At the r2SCAN meta-GGA level, hexagonal V₂CrB₂P₂ [P6₃/mmc] shows a magnetic moment of 0.00 μB/formula unit.
At the r2SCAN meta-GGA level, ThBi [Fm-3m] shows a total magnetic moment of 0.00 μB per formula unit.
At the r2SCAN meta-GGA level, monoclinic Sr₂IrTaO₆ [C2/m] shows a total spin moment of 0.00 μB/formula unit.
According to r2SCAN meta-GGA, triclinic AuTi₇(CO₃)₁₆ [P1̄] (remark: the magnetic order is undecided) has a magnetic moment of 1.00 μB per formula unit.
According to DFT-LDA, trigonal RbNaIrF₆ [P312] (remark: another spin order may be lower) has a total magnetic moment per formula unit of 1.00 μB.
At the HSE06+D3 level, tetragonal LuBiO₄ [I4₁/amd] shows a net magnetic moment of 0.00 μB/formula unit.
According to r²SCAN+rVV10, rhombohedral Mg₉Zn₂As₄Te₅ [R3̄m] has a total magnetic moment of 0.00 μB/formula unit.
According to r²SCAN0, trigonal SrCu₂F₆ [P3̄1m] (remark: another spin order may be lower) has a net magnetic moment of 2.00 μB per formula unit.
According to r2SCAN meta-GGA, tetragonal RuZn₃ [I4/mmm] has a total spin moment of 0.46 μB per formula unit.
According to PBE+U, monoclinic CoMnF₆ [C2] has a net moment m per formula unit of 0.00 Bohr magnetons.
According to r²SCAN+rVV10, monoclinic HfSeS [P2₁/m] has a magnetic moment per formula unit of 0.00 μB.
According to r²SCAN+U, tetragonal CuCo₃O₄ [P4̄m2] has a net moment of 0.00 μB/formula unit.